DFT results

Ag₂ScInS₄ (I-4) by PET-MAD-S 1.6 (machine-learned potential) -> bulk modulus 54 GPa
TiAg2In (F-43m) by PET-OMAD-S (machine-learned potential) -> bulk modulus 106 GPa
MoWCo3 (Cc) by EAM (force field) -> bulk modulus 260 GPa
WTeO₆ (R-3) by r2SCAN -> bulk modulus 80 GPa
Ga2PSe (P3m1) by r2SCAN+rVV10 -> bulk modulus 47 GPa
Na₅Al₂ (R-3m) by SevenNet-0 (machine-learned potential) -> bulk modulus 15 GPa
LaPdPtIn (P-3m1) by r2SCAN -> bulk modulus 95 GPa
Ti₃In₃Al₂ (P-62m) by HSE06 -> bulk modulus 103 GPa
Fe2AlSi (P4/mmm) by r2SCAN -> bulk modulus 233 GPa
Mn₂AlZn (P4/mmm) by HISS (remark: doubtful) -> bulk modulus 78 GPa
Ag₂ScSn (P4/mmm) by PET-OMat-S (machine-learned potential) -> bulk modulus 74 GPa
GdScGeH (I4/mmm) by r2SCAN -> bulk modulus 78 GPa
NdIr₂ (Fd-3m) by r2SCAN -> bulk modulus 200 GPa
Sr₂RhCu₃Ga₄ (P-4m2) by r2SCAN -> bulk modulus 74 GPa
Zr₅In₂Sn (I4/mmm) by SevenNet-l3i5 (machine-learned potential) -> bulk modulus 97 GPa
AlCrO₃ (R-3) by r2SCAN+U -> bulk modulus 244 GPa
WS2 (R-3m) by r2SCAN+D3(BJ) -> bulk modulus 51 GPa [observed: WS2 (P63/mmc): bulk modulus 61 GPa]
Cr₅CoGa₃ (I4mm) by r2SCAN -> bulk modulus 111 GPa
V₆IrAu (Pm-3) by r2SCAN -> bulk modulus 198 GPa
CsGaS2-mC16 (C2/c) by r2SCAN+rVV10 -> bulk modulus 19 GPa
Be2Ge2P3Bi (C2) by PET-MAD-S 1.6 (machine-learned potential) -> bulk modulus 73 GPa
Mo₅C₂ (C2/c) by r2SCAN -> bulk modulus 298 GPa
ZrNi₉Sn₂ (P4/mmm) by r2SCAN -> bulk modulus 187 GPa
Pd₂CuSn (Fm-3m) by r2SCAN -> bulk modulus 159 GPa
La₄AuTe₃ (Cmmm) by r2SCAN+rVV10 -> bulk modulus 59 GPa
Mn₂Ir₃Ge (P-3m1), at 6 GPa by MACE-MPA-0 (machine-learned potential) -> bulk modulus 276 GPa
C₂H₈ClNOPb (P-1) by rVV10 -> bulk modulus 9 GPa
Li₂NiW₂O₈ (P-1) by r2SCAN+U -> bulk modulus 126 GPa
TmNiGe₂ (Cmcm) by r2SCAN -> bulk modulus 114 GPa
Cu₄Ag₄Al (Cm) by PET-OMat-S (machine-learned potential) -> bulk modulus 108 GPa
YScAgAl (F-43m) by r2SCAN -> bulk modulus 76 GPa
VFe₄Ir (C2/m) by r2SCAN -> bulk modulus 187 GPa